Computed values

Q: What does r2SCAN+U and HSE06 give for Nd2Co(SO4)2(TeO3)2 (#2)?
A: The highest infrared-active longitudinal optical mode frequency is 1228 1/cm.

Q: What does HSE06+BSE give for Sr2NH (#160)?
A: The lowest direct exciton binding energy is 0.491 eV and the lowest optically allowed excitonic transition energy is 2.403 eV.